compound	space group	case	lab value	theory	remark	result
Ga12Pd6Sr	R-3m	-	-	r2SCAN	-	volume 17.3 Å³ per atom
PtZr4C2	Cmcm	-	-	r2SCAN	-	single-crystal elastic constant C44 88.5 GPa; single-crystal elastic constant C55 104 GPa; single-crystal elastic constant C66 120 GPa
Sn4ZnRb3	Pmmn	-	-	r2SCAN	-	minimum Zn–Sn interatomic distance 2.73 Å; minimum Rb–Zn interatomic distance 3.64 Å; minimum Rb–Sn interatomic distance 3.68 Å
ZnPrSbO	P4/nmm	-	-	r2SCAN	4f levels left out	energy above the hull (EAH) 0.0 meV/atom; density 6.75 g/cm^3; formation energy per atom including spin-orbit coupling -1.824 eV/atom
CuSr2O2I2	I4/mmm	calculated at 300 K	-	r2SCAN+rVV10	-	median velocity of phonons carrying heat along the best-conducting direction 1.8 km/s; median relaxation time of heat-carrying phonons along the highest-κ direction 9.2 ps
InZnAuY	F-43m	-	-	r2SCAN	-	density of states at the Fermi energy including spin-orbit interaction 0.28 per eV per atom
Co2AgAl	P-6m2	Pb substituting for Ag, 1 in 9	-	PBEsol	-	substitution energy E_sub 0.28 eV
SnZnAsP	I2_12_12_1	(1+1) SL	-	HSE06	-	theoretical VBM–CBM gap 1.18 eV
NiFeBaAs2	I-4m2	-	-	r2SCAN	-	average Bader volume of Ba 26.3 Å^3; average Bader volume of Fe 12.8 Å^3; average Bader volume of Ni 13.9 Å^3; average Bader volume of As 25.0 Å^3
Fm-3m LiBr(100) on Fd-3m MgAl2O4(110)	-	-	-	r2SCAN+rVV10	-	work of separation 0.878 J/m²; smallest cross-interface atomic separation 1.84 Å; potential step due to the interface dipole 0.124 eV
BaYF5	P4/mmm	-	-	HSE06	-	theoretical minimum direct energy gap 8.793 eV
copper(II) niobate	C2/m	-	-	r2SCAN+U	-	absolute value of eQV_zz/h at the niobium nucleus 56.6 MHz; highest pure quadrupole resonance frequency of niobium 9.05 MHz
Ga2ZnCuSr	I-4m2	-	-	r2SCAN	-	minimum Cu–Ga interatomic distance 2.52 Å; minimum Zn–Ga interatomic distance 2.52 Å; minimum Sr–Ga interatomic distance 3.34 Å
PtCoFe2	P4/mmm	-	-	r2SCAN	-	theoretical VBM–CBM gap 0.00 eV
CeKSe4	P4/nbm	(100)-oriented surface, 12.5 Å slab	bulk CeKSe4 (P4/nbm): band gap = 1.59 eV	PBEsol	-	theoretical VBM–CBM gap 0.00 eV
RuK2O3	P6_3/m	-	-	r2SCAN shifted to the HSE06 gap	-	RI (long-wavelength limit) 1.75; high-frequency dielectric constant 3.08; n at 589 nm 1.80; double refraction at long wavelengths 0.191; birefringence Δn at 589 nm 0.206; constringence 25